Computed values

At the HSE06 level, KMg4(PO4)3 (#58) shows a theoretical band gap Eg of 7.00 eV.